Y3InS6 (#146) | DFT (r2SCAN) | unit cell volume (hexagonal axes): 739.2 Å³ | number of formula units Z: 3
In (#221) | MACE-MPA-0 (machine-learned potential) | cell volume V (1 atom): 29.33 Å³
CaSnS2 (#123) | DFT (PBEsol) | unit cell volume (Z = 1): 92.62 Å³
rock-salt PbSe | PET-OMat-S (machine-learned potential) | volume of the unit cell: 240.4 Å³ | number of formula units Z: 4
tetradymite-type Sb2SeTe2 | PET-OMAD-S+D3(BJ) (machine-learned potential) | unit cell volume (hexagonal axes, Z = 3): 420.1 Å³
LiCoH3 (Pm-3m) | DFT (r2SCAN) | conventional cell volume (5 atoms): 33.40 Å³
KBaMnFeVO5(PO4) (#12) | r2SCAN+U | unit-cell volume: 924.6 Å³ | number of atoms in the cell: 60 | volume per atom: 15.41 Å³
Na2NiMn4Cl13 (P-1) | r2SCAN+U | volume of the conventional unit cell (Z = 2): 946.4 Å³